Simulation summary

Calculations on rhombohedral Ba<sub>2</sub>STe (R3m) with LDA yield a unit cell volume (hexagonal axes) of 426.8 Å³ and a number of formula units Z of 3.
Calculations on cubic CuRhSc<sub>2</sub> (Fm-3m) with HSE06 yield a unit cell volume of 270.9 Å³, a number of formula units Z of 4 and a volume per atom of 16.93 Å³.
Calculations on tetragonal GeLi<sub>2</sub>Te<sub>4</sub>Zn (I-42m) with r2SCAN yield a cell volume of 471.5 Å³ and a number of formula units Z of 2.
Calculations on orthorhombic CuPtRhTi (Pmmm) with HISS yield a cell volume (Z = 1) of 54.48 Å³.
Calculations on orthorhombic Co<sub>2</sub>FeRh<sub>3</sub> (Cmmm) with r2SCAN yield a cell volume V (Z = 2) of 157.3 Å³.
Calculations on TiNb2Sn (P42/mmc) with vdW-DF3-opt1 yield a unit cell volume of 144.6 Å³ and a number of formula units Z of 2.
With PET-OMAD-S (machine-learned potential), we obtain for rhombohedral BIrO<sub>3</sub> (R-3c) a cell volume V (hexagonal axes) of 272.9 Å³ and a number of formula units Z of 6.
Calculations on monoclinic NiO<sub>2</sub>Zn (Cm) with rigid-ion Morse (force field) (remark: not the ground state) yield a unit-cell volume of 94.14 Å³ and a number of atoms in the cell of 8.
Calculations on monoclinic AuF<sub>8</sub>Sn (C2/m) with r2SCAN yield a unit cell volume (Z = 2) of 275.8 Å³.
Calculations on monoclinic CoFe<sub>2</sub>Pt (P2/m) with PET-OMat-S (machine-learned potential) yield a unit cell volume of 50.95 Å³ and a number of formula units Z of 1.
With r2SCAN+rVV10, we obtain for cubic Cu<sub>3</sub>SiTe (P2<sub>1</sub>3) a cell volume of 345.8 Å³ and a number of formula units Z of 4.
Calculations on rhombohedral AsFrNiO<sub>4</sub> (R-3) with r2SCAN+U yield a volume of the unit cell (hexagonal axes, 42 atoms) of 720.7 Å³.
With r2SCAN, we obtain for monoclinic Bi<sub>3</sub>La<sub>3</sub>Lu<sub>2</sub>Sb<sub>3</sub>Y (Cm) a unit cell volume of 785.3 Å³, a number of atoms in the cell of 24 and a volume per atom of 32.72 Å³.
Calculations on tetragonal AlCsTe<sub>2</sub> (I4/mcm) with PET-OMAD-S (machine-learned potential) yield a volume of the conventional unit cell of 568.9 Å³ and a number of atoms in the cell of 16.
With HISS, we obtain for MgZn3S4 (P-43m) a cell volume V (8 atoms) of 162.3 Å³.
Calculations on tetragonal BeFePt<sub>2</sub> (I4/mmm) with r2SCAN yield a cell volume of 104.2 Å³ and a number of formula units Z of 2.
Calculations on CsSrH3 (Pm-3m) with r2SCAN+rVV10 yield a unit-cell volume of 112.6 Å³, a number of formula units Z of 1 and a volume per atom of 22.52 Å³.
Calculations on RbLi2SbBr6 (R-3) with PET-MAD-S 1.6 (machine-learned potential) yield a volume of the conventional unit cell (hexagonal axes, 30 atoms) of 1032 Å³ and a volume per atom of 34.39 Å³.
Calculations on orthorhombic GeLiNO (Pmmn) with BLYP yield a volume of the conventional unit cell of 77.46 Å³, a number of atoms in the cell of 8 and a volume per atom of 9.682 Å³.
With PBE, we obtain for hexagonal bismuth trifluoride (P6<sub>3</sub>/mmc) a cell volume V (8 atoms) of 107.1 Å³ and a volume per atom of 13.38 Å³.
With MACE-MPA-0 (machine-learned potential), we obtain for SnMg3Hf4O12 (Im-3) a unit cell volume (40 atoms) of 484.1 Å³.
With PET-OMat-S (machine-learned potential), we obtain for MoSi2-type AlAu<sub>2</sub> a cell volume (Z = 2) of 100.4 Å³.
With SOGGA, we obtain for tetragonal Cu<sub>2</sub>FePt<sub>3</sub> (P4/mmm) a conventional cell volume (Z = 1) of 79.21 Å³.
Calculations on CuRh2Se4 (Fd-3m) with r2SCAN yield a conventional cell volume (Z = 8) of 1094 Å³.
Calculations on trigonal C<sub>4</sub>Ge<sub>2</sub>HfSi<sub>5</sub> (P3m1) with HSE06 yield a cell volume of 168.8 Å³ and a number of atoms in the cell of 12.
With r2SCAN, we obtain for monoclinic Ag<sub>2</sub>Ba<sub>6</sub>PdPt (P2<sub>1</sub>/c) a volume of the conventional unit cell of 819.8 Å³ and a number of formula units Z of 2.
Calculations on SbB3N4 (P-4m2) with PBEsol yield a cell volume of 65.20 Å³ and a number of formula units Z of 1.
Calculations on trigonal NbO<sub>9</sub>Sr<sub>3</sub>Zr<sub>2</sub> (P-3m1) with SevenNet-l3i5 (machine-learned potential) yield a unit cell volume of 216.2 Å³ and a number of formula units Z of 1.
With r2SCAN-L, we obtain for Rh2CuSi (Fm-3m) a volume of the unit cell (16 atoms) of 203.4 Å³ and a volume per atom of 12.71 Å³.
Calculations on CsSbI6 (C2/c) with r2SCAN+rVV10 yield a unit cell volume (Z = 4) of 1365 Å³ and a volume per atom of 42.67 Å³.
With r2SCAN, we obtain for orthorhombic MnS<sub>2</sub>Sr (Cmcm) a volume of the conventional unit cell of 372.6 Å³ and a number of atoms in the cell of 16.
Calculations on rhombohedral HN<sub>4</sub>Ta<sub>3</sub> (R-3m) with r2SCAN+rVV10 yield a cell volume V (hexagonal axes) of 243.8 Å³, a number of formula units Z of 3 and a volume per atom of 10.16 Å³.